Compound & Space group & Functional & Remark & Result \\
\hline
HgRuS$_{2}$O$_{8}$ & P$\bar{1}$, no. 2 & r2SCAN & - & unit cell volume 166.1 Å³; number of formula units Z 1; volume per atom 13.84 Å³ \\
W6CoMn2Ni3 & P4mm & PBEsol & - & unit cell volume (12 atoms) 157.7 Å³ \\
wurtzite SiGe & - & MACE-MPA-0 (machine-learned potential) & - & unit cell volume 87.49 Å³; number of formula units Z 2 \\
LiBrO$_{4}$ & Cmcm, no. 63 & rev-vdW-DF2 & - & unit cell volume (Z = 4) 304.6 Å³ \\
In$_{4}$Sc$_{2}$O$_{9}$ & P$\bar{3}$c1, no. 165 & r2SCAN & - & unit cell volume (Z = 2) 372.3 Å³ \\
AlGaCu$_{2}$S$_{4}$ & I$\bar{4}$, no. 82 & MACE-MPA-0 (machine-learned potential) & - & unit cell volume (16 atoms) 303.8 Å³ \\
Au$_{2}$RhTa & P4/mmm, no. 123 & r²SCAN+rVV10+SOC & - & unit cell volume 64.46 Å³; number of formula units Z 1 \\
TiVSi4 & F222 & r2SCAN & - & unit cell volume (Z = 4) 316.6 Å³ \\
Pd$_{3}$RuGe$_{4}$ & Pm, no. 6 & r2SCAN & - & unit cell volume 125.6 Å³; number of formula units Z 1 \\
AuTi$_{3}$N & Pm$\bar{3}$m, no. 221 & PBEsol & - & unit cell volume (5 atoms) 68.30 Å³ \\
RuYNaH$_{6}$ & F$\bar{4}$3m, no. 216 & PET-OMAD-S (machine-learned potential) & - & unit cell volume 334.7 Å³; number of atoms in the cell 36 \\
Ga$_{3}$AuRh & C2/m, no. 12 & r2SCAN & - & unit cell volume (Z = 4) 336.0 Å³; volume per atom 16.80 Å³ \\
NbCr$_{3}$Cu$_{2}$S$_{8}$ & R$\bar{3}$m, no. 166 & r2SCAN & - & unit cell volume (hexagonal axes, 42 atoms) 737.8 Å³; volume per atom 17.57 Å³ \\
Al$_{4}$Ir$_{5}$Mn & P4/mmm, no. 123 & r2SCAN & - & unit cell volume (Z = 1) 135.6 Å³; volume per atom 13.56 Å³ \\
W3Ta4 & R-3m & EAM (force field) & doubtful: it relaxed to a cell whose proportions differ from the given one's by over 8% & unit cell volume (hexagonal axes, 21 atoms) 369.2 Å³ \\
Mn$_{5}$MoTi$_{4}$ & P4/mmm, no. 123 & r2SCAN & - & unit cell volume (Z = 1) 133.6 Å³ \\
Ga$_{3}$In$_{2}$As$_{5}$ & R3m, no. 160 & LDA & - & unit cell volume (hexagonal axes, 30 atoms) 731.2 Å³ \\
HgCu$_{2}$S & I$\bar{4}$2d, no. 122 & r2SCAN & - & unit cell volume (16 atoms) 341.6 Å³ \\
Pt$_{8}$Ba$_{2}$K & P3m1, no. 156 & r2SCAN & - & unit cell volume (33 atoms) 664.6 Å³; volume per atom 20.14 Å³ \\
Sc$_{2}$Sr$_{2}$O$_{5}$ & C2/m, no. 12 & HSE06 & - & unit cell volume (Z = 2) 266.6 Å³; volume per atom 14.81 Å³ \\
WPSb & Cmc21 & PBEsol & - & unit cell volume (Z = 4) 215.8 Å³ \\
MoPb$_{3}$O$_{6}$ & C2/m, no. 12 & r2SCAN & - & unit cell volume (20 atoms) 309.4 Å³; volume per atom 15.47 Å³ \\
SbFeAl$_{2}$O$_{6}$ & R3, no. 146 & PBE+U & - & unit cell volume (hexagonal axes) 319.5 Å³; number of atoms in the cell 30; volume per atom 10.65 Å³ \\
SnCu$_{2}$La$_{2}$ & Cmmm, no. 65 & HISS & - & unit cell volume 246.3 Å³; number of atoms in the cell 10 \\
NbI2 & F-43m & r2SCAN & - & unit cell volume (Z = 16) 1447 Å³; volume per atom 30.14 Å³ \\
TiZrPb$_{2}$O$_{6}$ & P4mm, no. 99 & MACE-MPA-0+D3(BJ) (machine-learned potential) & - & unit cell volume 138.2 Å³; number of atoms in the cell 10 \\
TaKRb$_{2}$Se$_{4}$ & I$\bar{4}$2m, no. 121 & r²SCAN+rVV10 & - & unit cell volume (16 atoms) 539.0 Å³ \\
Xe & P6$_{3}$/mmc, no. 194 & PET-OMat-S+D3(BJ) (machine-learned potential) & - & unit cell volume 126.2 Å³; number of atoms in the cell 2; volume per atom 63.09 Å³ \\
CoYC$_{2}$ & Amm2, no. 38 & r2SCAN & - & unit cell volume (8 atoms) 95.44 Å³ \\
Be$_{4}$NbB & P$\bar{6}$m2, no. 187 & r2SCAN & - & unit cell volume 53.28 Å³; number of atoms in the cell 6 \\
GeSnO$_{4}$ & Cmmm, no. 65 & PBE & - & unit cell volume 137.8 Å³; number of formula units Z 2 \\
Nb$_{3}$Te$_{2}$ & I4/mmm, no. 139 & r²SCAN+rVV10 & - & unit cell volume 225.5 Å³; number of formula units Z 2 \\